| compound | symmetry | system | theory | result |
|---|---|---|---|---|
| RhPTe | Pbca, no. 61 | T/K = 600 | r²SCAN | third-order anharmonic force in classically sampled thermal configurations as a percent of the harmonic force 17; percentage share of four-phonon interactions in the scattering of heat-conducting phonons 6; off-diagonal contribution to lattice thermal conductivity in percent 2 |
| ordered Sc0.25In0.5Ga0.25N | C2/m, no. 12 | -1.5% (010) biaxial strain | HSE06 | calculated lowest direct band-gap energy E_dir 2.517 eV |
| LiTl2YCl6 | P2_1/c, no. 14 | - | r²SCAN+rVV10 | volume per atom 26.1 Å³ per atom |
| VOF3 | Imm2 | - | r²SCAN+rVV10 | calculated band-gap energy 3.26 eV |